Simulation summary

monoclinic IrCa₃O₆ (P2₁/c) by DFT-r2SCAN → constant-volume heat capacity (Cv, 50 K) 29 J/(mol K), constant-volume heat capacity (Cv, 100 K) 83 J/(mol K), constant-volume heat capacity (Cv, 200 K) 159 J/(mol K), constant-volume heat capacity (Cv, 298 K) 197 J/(mol K), constant-volume heat capacity (Cv, 600 K) 233 J/(mol K), constant-volume heat capacity (Cv, 1000 K) 243 J/(mol K)
Sc5GeTe5 (C2/m) by r²SCAN+rVV10 → hull distance 17 meV atom⁻¹, cohesion energy 4.78 eV/atom, electronic density of states at the Fermi level N(E_F) 0.27 per eV per atom, Sommerfeld parameter γ from the bare DOS at E_F 6.9 mJ/(mol K²), density 5.39 g/cm^3, formation enthalpy with spin-orbit coupling -1.345 eV/atom
monoclinic Rh₂Co₃La₈ (C2/m) by DFT-r2SCAN → hull distance 120 meV atom⁻¹, cohesion energy 4.55 eV/atom, electronic density of states at the Fermi level N(E_F) 0.67 per eV per atom, Sommerfeld parameter γ from the bare DOS at E_F 20.4 mJ/(mol K²), density 6.57 g/cm^3
orthorhombic CoPt₂Ge (Fmmm) by DFT-r2SCAN → hull distance 90 meV atom⁻¹, cohesion energy 5.23 eV/atom, electronic density of states at the Fermi level N(E_F) 0.22 per eV per atom, Sommerfeld parameter γ from the bare DOS at E_F 2.08 mJ/(mol K²), density 15.36 g/cm^3, formation enthalpy with spin-orbit coupling -0.216 eV/atom
tetragonal AgScTe₂ (P-42₁m) by DFT-r2SCAN → S at 298.15 K 176.48 J/(mol K)
tetragonal Ga₂AuPdBa (P4/nmm) by DFT-r2SCAN → hull distance 62 meV atom⁻¹, cohesion energy 3.69 eV/atom, electronic density of states at the Fermi level N(E_F) 0.57 per eV per atom, Sommerfeld parameter γ from the bare DOS at E_F 6.75 mJ/(mol K²), density 8.74 g/cm^3, formation enthalpy with spin-orbit coupling -0.646 eV/atom
orthorhombic Ga₂Mg₅La (Immm) by DFT-r2SCAN → hull distance 29 meV atom⁻¹, cohesion energy 2.57 eV/atom, electronic density of states at the Fermi level N(E_F) 0.36 per eV per atom, Sommerfeld parameter γ from the bare DOS at E_F 6.72 mJ/(mol K²), density 3.60 g/cm^3
Cu4SnP10 (R3m) by r²SCAN, harmonic, at constant volume → C_V(298 K) from r2SCAN harmonic phonons 318 J/(mol K)
orthorhombic IrGdH₃ (Cmcm) by DFT-r2SCAN → hull distance 0.0 meV atom⁻¹, cohesion energy 4.31 eV/atom, electronic density of states at the Fermi level N(E_F) 0.08 per eV per atom, Sommerfeld parameter γ from the bare DOS at E_F 0.95 mJ/(mol K²), density 11.26 g/cm^3, formation enthalpy with spin-orbit coupling -0.677 eV/atom
RhTaO4 (I41md) by DFT-r2SCAN → S_vib(50 K) 6.0 J/(mol K), S_vib(100 K) 24.0 J/(mol K), S_vib(200 K) 67.2 J/(mol K), S_vib(298 K) 106.2 J/(mol K), S_vib(600 K) 193.8 J/(mol K), S_vib(1000 K) 265.8 J/(mol K)
V2CSe2 (R-3m) by r²SCAN+rVV10 → hull distance 108 meV atom⁻¹, cohesion energy 5.35 eV/atom, electronic density of states at the Fermi level N(E_F) 0.21 per eV per atom, Sommerfeld parameter γ from the bare DOS at E_F 2.50 mJ/(mol K²), density 5.97 g/cm^3
alpha-MgPd3 (I4/mmm) by DFT-r2SCAN → constant-volume heat capacity (Cv, 50 K) 30.8 J/(mol K), constant-volume heat capacity (Cv, 100 K) 66.0 J/(mol K), constant-volume heat capacity (Cv, 200 K) 88.8 J/(mol K), constant-volume heat capacity (Cv, 298 K) 94.4 J/(mol K), constant-volume heat capacity (Cv, 600 K) 98.4 J/(mol K), constant-volume heat capacity (Cv, 1000 K) 99.2 J/(mol K)